DFT (r2SCAN) run on Rh2CuZn3 (Cmmm) finished: resistivity times mean free path along worst axis = 20.6 ×10⁻¹⁶ Ω m²
r2SCAN+rVV10 run on Eu2SnS4 (Pbam) finished: resistivity times mean free path along worst axis = 163 ×10⁻¹⁶ Ω m²
r2SCAN+rVV10 run on La4Au3Sb8 (P-4m2) finished: resistivity times mean free path along worst axis = 200 ×10⁻¹⁶ Ω m²
DFT (r2SCAN) run on ThRhH6 (R-3m) finished: resistivity times mean free path along worst axis = 19.2 ×10⁻¹⁶ Ω m²
r2SCAN+rVV10 run on La3RhBi (Cmcm) finished: resistivity times mean free path along worst axis = 30.3 ×10⁻¹⁶ Ω m², spin polarisation of current = -6 %
DFT (r2SCAN) run on Ta2RhPt (I4/mmm) finished: resistivity times mean free path along worst axis = 7.41 ×10⁻¹⁶ Ω m²
DFT (r2SCAN) run on LaZrFe2Ge2C (Cm) finished: resistivity times mean free path along worst axis = 46.5 ×10⁻¹⁶ Ω m²
DFT (r2SCAN) run on Sc2AlB6 (P6/mmm) finished: resistivity times mean free path along worst axis = 21.4 ×10⁻¹⁶ Ω m²
r2SCAN+rVV10 run on YCI (C2/m) finished: resistivity times mean free path along worst axis = 342 ×10⁻¹⁶ Ω m²
DFT (r2SCAN) run on Sc3Cu3Ga8 (Immm) finished: resistivity times mean free path along worst axis = 34.1 ×10⁻¹⁶ Ω m²
DFT (r2SCAN) run on La8PtAg2 (C2/m) finished: resistivity times mean free path along worst axis = 35.0 ×10⁻¹⁶ Ω m²
DFT (r2SCAN) run on Ca3Mg7Pt4 (C2/m) finished: resistivity times mean free path along worst axis = 26.0 ×10⁻¹⁶ Ω m²